When In2Pu2Br7 (space group Cmmm) is calculated with r²SCAN+rVV10, the states at Fermi level with spin-orbit coupling is 0.84 per eV per atom. We ran r²SCAN+rVV10 on ThCu2P2 (space group P-3m1) (temperature: 300, grain: 50) and found that its lattice thermal conductivity in its best direction at 300 K by the Boltzmann equation in r2SCAN is 12.08 W/(m K), its mean lattice thermal conductivity with one isotope of each element at 300 K by the Boltzmann equation in r2SCAN is 10.05 W/(m K), its share of the heat-carrying phonons' scattering that is by four-phonon collisions at 300 K by the Boltzmann equation in r2SCAN is 33.2 %, its free path beyond which half of the heat is carried at 300 K by the Boltzmann equation in r2SCAN is 45.9 nm, its lattice thermal conductivity along a at 300 K by the Boltzmann equation in r2SCAN is 12.08 W/(m K) and its lattice thermal conductivity along b at 300 K by the Boltzmann equation in r2SCAN is 12.08 W/(m K). When Cs2ScBr5 (space group I4mm) is calculated with r²SCAN+rVV10, the nearest neighbours (Sc–Br) is 2.46 Å and the nearest neighbours (Cs–Br) is 3.73 Å. When PdSbTe (space group P213) is calculated with r2SCAN (remark: metallic, and in good metals electrons carry most of the heat), the electronic thermal conductivity by Wiedemann Franz at 300 K is 25 W/(m K), the bulk over shear modulus is 2.39, the longitudinal sound speed is 4.03 km/s, the transverse sound speed is 2.09 km/s, the mean sound speed is 2.34 km/s, the Debye temperature is 241 K and the minimum lattice thermal conductivity is 0.55 W/(m K). We ran r2SCAN on NbRu3 (space group P63/mmc) and found that its nearest neighbours (Ru–Ru) is 2.70 Å and its nearest neighbours (Nb–Ru) is 2.71 Å. When NaKTe (space group Pnma) is calculated with r²SCAN+rVV10, the nearest neighbours (Na–Te) is 3.11 Å and the nearest neighbours (K–Te) is 3.52 Å. When Au₆Ca₂Si₃ (space group P-62m) is calculated with r2SCAN, the states at the Fermi level is 0.44 per eV per atom. We ran r2SCAN on a neutral vacant Ca site (VCa) in Au₂Ca₅ (space group C2/c) (8f (0.22, 0.08, 0.32), under calcium-rich growth conditions) and found that its unrelaxed formation energy is 1.69 eV. We ran r²SCAN+U on NbCeBa₂O₆ (space group C2/m) and found that its electron density of states mass is 0.99 m_e, its effective density of conduction states at 300 K is 2.5e+19 per cm³, its distance to the next conduction band of its spin is 0.10 eV, its distance to the conduction bottom of the other spin is 0.06 eV, its hole density of states mass is 35 m_e and its effective density of valence states at 300 K is 5.2e+21 per cm³. When Al₂TlKI₈ (space group R-3) is calculated with r²SCAN+rVV10, the mean Bader charge (K) is 0.90 e, the mean Bader charge (Tl) is 0.64 e, the mean Bader charge (Al) is 2.19 e and the mean Bader charge (I) is -0.74 e. We ran r²SCAN+rVV10 on the (310) facet of Sn₂PbPo₃ (space group I4/mmm) and found that its surface energy is 0.39 J/m². When rock-salt CaSe (space group Fm-3m) (after r2SCAN+rVV10 structural relaxation) is calculated with r²SCAN0, the calculated band gap is 3.94 eV. As measured, it has a band gap of 3.85 eV (NaCl type, single crystal, 2 K, indirect, X conduction band to Gamma valence band). We ran PBEsol on Sn₃AsO₄F₃ (space group R3) and found that its volume is 18.1 Å³ per atom. When Al₃Rh₂NiZr₂Hf (space group Amm2) is calculated with r2SCAN, the states at Fermi level with spin-orbit coupling is 0.49 per eV per atom and the cohesive energy with spin-orbit coupling is 5.63 eV/atom. When PNSe (space group I2₁2₁2₁) is calculated with r2SCAN, the formation energy is -0.09 eV per atom. When Mo₄Se₅Te₃ (space group P3m1) is calculated with r2SCAN (remark: doubtful: it includes the strain energy of another functional's geometry), the formation energy is -0.55 eV per atom. When BaZn (space group P4/mmm) (on the lattice of BaMg) is calculated with BLYP, the calculated band gap is 0.00 eV. We ran r2SCAN on Zn₂Pt₂YBa (space group P-3m1) and found that its states at the Fermi level is 0.62 per eV per atom. When FeAgRbF₆ (space group I-4m2) is calculated with r²SCAN+U, the shear modulus is 27 GPa and the Young's modulus is 70 GPa. We ran r²SCAN+U+rVV10 on VCaKCl₆ (space group P-31c) and found that its mean Bader charge (K) is 0.87 e, its mean Bader charge (Ca) is 1.60 e, its mean Bader charge (V) is 1.80 e and its mean Bader charge (Cl) is -0.71 e. When V₂RbCsP₄ (space group F-43m) is calculated with PBEsol, the volume is 31.8 Å³ per atom. When IrAgK₂Br₆ (space group R-3) is calculated with r²SCAN+rVV10, the formation energy is -1.00 eV per atom. We ran HSE06 on C16H12 (space group P21/c) and found that its calculated band gap is 3.42 eV. We ran r2SCAN on the (100) facet of ZnRu₃V₂ (space group P4/mmm) (half a plane of Ru termination above V₂Zn) and found that its tensile surface stress averaged over directions is 1.8 N/m.